Computed values

| Compound | Symmetry | Theory | Result |
|---|---|---|---|
| zinc gallium telluride | I-42m, tetragonal | r2SCAN+rVV10 | root-mean-square displacement of Zn along one axis at 298 K 0.125 Å; root-mean-square displacement of Ga along one axis at 298 K 0.111 Å; root-mean-square displacement of Te along one axis at 298 K 0.108 Å |
| Ag2MgSiS4 | I-4, tetragonal | r2SCAN | root-mean-square displacement of Ag along one axis at 298 K 0.176 Å; root-mean-square displacement of Mg along one axis at 298 K 0.125 Å; root-mean-square displacement of Si along one axis at 298 K 0.100 Å; root-mean-square displacement of S along one axis at 298 K 0.121 Å |
| Ca2Mg(CO3)3 | P31c, trigonal | r2SCAN | root-mean-square displacement of Ca along one axis at 298 K 0.095 Å; root-mean-square displacement of Mg along one axis at 298 K 0.087 Å; root-mean-square displacement of C along one axis at 298 K 0.089 Å; root-mean-square displacement of O along one axis at 298 K 0.113 Å |
| C11b Ti2Pd | - | r2SCAN | root-mean-square displacement of Ti along one axis at 298 K 0.069 Å; root-mean-square displacement of Pd along one axis at 298 K 0.087 Å |
| Ti4ON3 | Pm-3m, cubic | r2SCAN | root-mean-square displacement of Ti along one axis at 298 K 0.065 Å; root-mean-square displacement of O along one axis at 298 K 0.067 Å; root-mean-square displacement of N along one axis at 298 K 0.059 Å |
| Na3MoO4Cl | P4/nmm | r2SCAN | root-mean-square displacement of Na along one axis at 298 K 0.126 Å; root-mean-square displacement of Mo along one axis at 298 K 0.091 Å; root-mean-square displacement of O along one axis at 298 K 0.126 Å; root-mean-square displacement of Cl along one axis at 298 K 0.121 Å |
| Y2Te5O13 | P-1, triclinic | r2SCAN+rVV10 | root-mean-square displacement of Y along one axis at 298 K 0.080 Å; root-mean-square displacement of Te along one axis at 298 K 0.084 Å; root-mean-square displacement of O along one axis at 298 K 0.110 Å |
| RhSn2 | I4/mcm, tetragonal | r2SCAN | root-mean-square displacement of Rh along one axis at 298 K 0.089 Å; root-mean-square displacement of Sn along one axis at 298 K 0.081 Å |
| Ti3Ni4Bi2Sb2 | I-42m | r2SCAN | root-mean-square displacement of Ti along one axis at 298 K 0.070 Å; root-mean-square displacement of Ni along one axis at 298 K 0.072 Å; root-mean-square displacement of Bi along one axis at 298 K 0.073 Å; root-mean-square displacement of Sb along one axis at 298 K 0.069 Å |
| Ba2SrCaSe4 | P2/m, monoclinic | r2SCAN+rVV10 | root-mean-square displacement of Ba along one axis at 298 K 0.099 Å; root-mean-square displacement of Sr along one axis at 298 K 0.097 Å; root-mean-square displacement of Ca along one axis at 298 K 0.107 Å; root-mean-square displacement of Se along one axis at 298 K 0.100 Å |
| double perovskite calcium magnesium tungstate | - | r2SCAN | root-mean-square displacement of Ca along one axis at 298 K 0.084 Å; root-mean-square displacement of Mg along one axis at 298 K 0.069 Å; root-mean-square displacement of W along one axis at 298 K 0.055 Å; root-mean-square displacement of O along one axis at 298 K 0.080 Å |
| Ti3Si2 | P4/mbm, tetragonal | r2SCAN | root-mean-square displacement of Ti along one axis at 298 K 0.063 Å; root-mean-square displacement of Si along one axis at 298 K 0.063 Å |
| inverse perovskite lithium barium fluoride | - | r2SCAN | root-mean-square displacement of Li along one axis at 298 K 0.107 Å; root-mean-square displacement of Ba along one axis at 298 K 0.084 Å; root-mean-square displacement of F along one axis at 298 K 0.104 Å |
| Sn3Te4 | R-3m, rhombohedral | r2SCAN+rVV10 | root-mean-square displacement of Sn along one axis at 298 K 0.130 Å; root-mean-square displacement of Te along one axis at 298 K 0.123 Å |
| rubidium hexafluoroantimonate | R-3, rhombohedral | r2SCAN | root-mean-square displacement of Rb along one axis at 298 K 0.160 Å; root-mean-square displacement of Sb along one axis at 298 K 0.132 Å; root-mean-square displacement of F along one axis at 298 K 0.181 Å |
| PbMn(SO4)2 | P4_32_12, tetragonal | r2SCAN+U | root-mean-square displacement of Pb along one axis at 298 K 0.113 Å; root-mean-square displacement of Mn along one axis at 298 K 0.099 Å; root-mean-square displacement of S along one axis at 298 K 0.092 Å; root-mean-square displacement of O along one axis at 298 K 0.132 Å |
| B6C | R-3m | r2SCAN | root-mean-square displacement of B along one axis at 298 K 0.059 Å; root-mean-square displacement of C along one axis at 298 K 0.056 Å |
| defect chalcopyrite ZnGa2S4 | I-4 | r2SCAN | root-mean-square displacement of Zn along one axis at 298 K 0.103 Å; root-mean-square displacement of Ga along one axis at 298 K 0.092 Å; root-mean-square displacement of S along one axis at 298 K 0.093 Å |
| SrBe2N2 | I4/mcm, tetragonal | r2SCAN | root-mean-square displacement of Sr along one axis at 298 K 0.076 Å; root-mean-square displacement of Be along one axis at 298 K 0.074 Å; root-mean-square displacement of N along one axis at 298 K 0.081 Å |
| InP4N7 | Pmn21 | r2SCAN | root-mean-square displacement of In along one axis at 298 K 0.127 Å; root-mean-square displacement of P along one axis at 298 K 0.054 Å; root-mean-square displacement of N along one axis at 298 K 0.072 Å |
| Sr3P3N7 | P2/c, monoclinic | r2SCAN | root-mean-square displacement of Sr along one axis at 298 K 0.083 Å; root-mean-square displacement of P along one axis at 298 K 0.060 Å; root-mean-square displacement of N along one axis at 298 K 0.079 Å |
| rhombohedral cesium germanium chloride | R3m, rhombohedral | r2SCAN+rVV10 | root-mean-square displacement of Cs along one axis at 298 K 0.200 Å; root-mean-square displacement of Ge along one axis at 298 K 0.137 Å; root-mean-square displacement of Cl along one axis at 298 K 0.208 Å |
| rock-salt lead telluride | - | r2SCAN+rVV10 | root-mean-square displacement of Pb along one axis at 298 K 0.141 Å; root-mean-square displacement of Te along one axis at 298 K 0.113 Å |
| Zr2TiS6 | C2/m, monoclinic | r2SCAN+rVV10 | root-mean-square displacement of Zr along one axis at 298 K 0.102 Å; root-mean-square displacement of Ti along one axis at 298 K 0.140 Å; root-mean-square displacement of S along one axis at 298 K 0.091 Å |
| Cr4GeS8 | F-43m, cubic | r2SCAN | root-mean-square displacement of Cr along one axis at 298 K 0.081 Å; root-mean-square displacement of Ge along one axis at 298 K 0.076 Å; root-mean-square displacement of S along one axis at 298 K 0.083 Å |
| CaCrP2O7 | P-1 | r2SCAN+U | root-mean-square displacement of Ca along one axis at 298 K 0.097 Å; root-mean-square displacement of Cr along one axis at 298 K 0.083 Å; root-mean-square displacement of P along one axis at 298 K 0.073 Å; root-mean-square displacement of O along one axis at 298 K 0.097 Å |
| scheelite strontium tungstate | I4_1/a, tetragonal | r2SCAN | root-mean-square displacement of Sr along one axis at 298 K 0.085 Å; root-mean-square displacement of W along one axis at 298 K 0.079 Å; root-mean-square displacement of O along one axis at 298 K 0.103 Å |
| Sc3Ni20B6 | Fm-3m, cubic | r2SCAN | root-mean-square displacement of Sc along one axis at 298 K 0.069 Å; root-mean-square displacement of Ni along one axis at 298 K 0.066 Å; root-mean-square displacement of B along one axis at 298 K 0.074 Å |
| lithium orthotellurate | R-3, rhombohedral | r2SCAN | root-mean-square displacement of Li along one axis at 298 K 0.117 Å; root-mean-square displacement of Te along one axis at 298 K 0.061 Å; root-mean-square displacement of O along one axis at 298 K 0.086 Å |
| TbH2Br | R-3m, rhombohedral | r2SCAN+rVV10 | root-mean-square displacement of Tb along one axis at 298 K 0.080 Å; root-mean-square displacement of H along one axis at 298 K 0.151 Å; root-mean-square displacement of Br along one axis at 298 K 0.098 Å |
| ZnAlF5·2H2O | Imma, orthorhombic | r2SCAN | root-mean-square displacement of Zn along one axis at 298 K 0.091 Å; root-mean-square displacement of Al along one axis at 298 K 0.075 Å; root-mean-square displacement of O along one axis at 298 K 0.160 Å; root-mean-square displacement of H along one axis at 298 K 0.183 Å; root-mean-square displacement of F along one axis at 298 K 0.108 Å |
| yuanjiangite (AuSn) | - | r2SCAN | root-mean-square displacement of Au along one axis at 298 K 0.122 Å; root-mean-square displacement of Sn along one axis at 298 K 0.115 Å |